Calculated properties

Rb2In2As2O (C2/m, No. 12) by r2SCAN+rVV10 -> formation energy -0.93 eV per atom
B8C4SeS3 (C2, No. 5) by MACE-MPA-0 (machine-learned potential) -> shear modulus (Hill average) 123.2 GPa, Young's modulus (Hill average) 306.4 GPa, highest zone-centre vibration of the computed cell 777.5 cm⁻¹, energy of mixing from B2CS and B2CSe in the I-42d structure 6.706 meV/atom, Poisson's ratio (Hill average) 0.244, longitudinal speed of sound in a polycrystal 10.37 km/s
Ti4Ga5Al (P4/m, No. 83) by r²SCAN -> electrons per atom (filled shells, Ti 3d) 3.0, band centre from the Fermi level (filled shells, Ti 3d) -1.54 eV, electrons per atom (filled shells, Ga 4s) 1.1, band centre from the Fermi level (filled shells, Ga 4s) -6.70 eV, electrons per atom (filled shells, Ga 4p) 2.3, band centre from the Fermi level (filled shells, Ga 4p) -3.50 eV
MoCo3 (I4/mmm), on the lattice of MoPt3 by GGA-PBEsol -> net magnetic moment 0.68 μB per atom
MgCdSSe (Pmm2, No. 25), (010) biaxial strain, ε = +1.6% by r²SCAN -> volume 26.1 Å³ per atom
Ag5PTe6 (C2/m, No. 12) by r2SCAN+rVV10 -> wavelength (dip in reflectance) 720 nm, reflectance (dip in reflectance) 53 %
ThAsH (P6_3/mmc, No. 194) by r²SCAN -> density 9.17 g/cm³, energy above competing phases -169 meV/atom, cohesive energy 5.01 eV/atom
MgHfPtPd (F-43m, No. 216) by HSE -> density of states within about 0.2 eV of the Fermi level 0.424 states/eV per atom, mean Fermi velocity 7.541 10⁵ m/s
CaGaO(BO3) (Ccc2, No. 37) by r²SCAN -> largest shear thickness coupling k2 2.4 %, largest clamped film e31f 0.47 C/m², largest harvesting figure 3.1 GPa
Mg2CoRh9 (P4/mmm, No. 123) by r²SCAN -> net magnetic moment 0.00 μB per atom
Sr4GeTeBr2 (P2/m) by r2SCAN+rVV10 -> electron mass (along b) 0.26 m_e, electron mass (at 4° from [101]) 0.35 m_e, electron mass (along [10−1]) 1.4 m_e
KSiSe3 (P-1, No. 2) by r2SCAN+rVV10 -> mean Bader charge (K) 0.83 e, mean Bader charge (Si) 2.19 e, mean Bader charge (Se) -1.01 e